Computed values

compound	space group	theory	result
Nb4TiCN4	R3m	PET-OMat-S (machine-learned potential)	conventional cell volume (hexagonal axes, 30 atoms) 326.3 Å³; volume per atom 10.88 Å³
InGa5Bi6	C2/m	MACE-MPA-0 (machine-learned potential)	conventional cell volume 646.7 Å³; number of formula units Z 2
PbAl2ZrO6	R32	SevenNet-0+D3(BJ) (machine-learned potential)	conventional cell volume (hexagonal axes) 314.1 Å³; number of formula units Z 3
MoOBr2	C2/m	rev-vdW-DF2	conventional cell volume 344.5 Å³; number of atoms in the cell 16
Li2ScSbS4	C2/m	DFT (PBEsol)	conventional cell volume (Z = 2) 297.1 Å³
Ge3N4	P31c	r2SCAN meta-GGA	conventional cell volume 348.2 Å³; number of formula units Z 4
MgCdZn3Te5	R3m	PET-OMat-S+D3(BJ) (machine-learned potential)	conventional cell volume (hexagonal axes) 911.8 Å³; number of formula units Z 3; volume per atom 30.39 Å³
C4H8N10O8	P-1	r2SCAN+D4	conventional cell volume (30 atoms) 284.4 Å³
Ca3In3Si2TaO14	P321	MACE-MPA-0 (machine-learned potential)	conventional cell volume 326.7 Å³; number of formula units Z 1
Ti15MnSi16	Cm	DFT-LDA	conventional cell volume 895.4 Å³; number of formula units Z 2
CaZnGa3	I-4m2	DFT-LDA	conventional cell volume (10 atoms) 181.7 Å³
TmAu2	I4/mmm	r2SCAN meta-GGA	conventional cell volume 120.1 Å³; number of formula units Z 2; volume per atom 20.02 Å³
AuSn2SeS3	R-3m	r2SCAN+rVV10	conventional cell volume (hexagonal axes, Z = 6) 1057 Å³; volume per atom 25.16 Å³
TaWSi2C4	P3m1	MACE-MPA-0 (machine-learned potential)	conventional cell volume 94.86 Å³; number of formula units Z 1
marcasite-type CrSb2	-	DFT (PBE)	conventional cell volume 138.3 Å³; number of atoms in the cell 6; volume per atom 23.05 Å³
CaSn3S4	R3	r2SCANh	conventional cell volume (hexagonal axes) 613.2 Å³; number of formula units Z 3
TaVRu2	P4/mmm	PET-MAD-S 1.6 (machine-learned potential)	conventional cell volume 58.54 Å³; number of atoms in the cell 4; volume per atom 14.63 Å³
BaPdSn3	Fmm2	r2SCAN+SOC	conventional cell volume (20 atoms) 546.4 Å³
Cu3ZnF7	R3m	r2SCAN meta-GGA	conventional cell volume (hexagonal axes) 458.7 Å³; number of atoms in the cell 33
Ba2InO3F	P4/nmm	HSE06 hybrid DFT	conventional cell volume 242.8 Å³; number of formula units Z 2
zinc-blende SiC	-	DFT (PBEsol)	conventional cell volume 82.54 Å³; number of atoms in the cell 8
tetragonal HfO2	-	MS-B86bl	conventional cell volume 66.95 Å³; number of atoms in the cell 6
ordered W0.5Mo0.5	P2_1/m	MACE-MPA-0 (machine-learned potential)	conventional cell volume 63.44 Å³; number of atoms in the cell 4
CuFeCl4	I-4	r2SCAN+U	conventional cell volume 303.6 Å³; number of formula units Z 2; volume per atom 25.30 Å³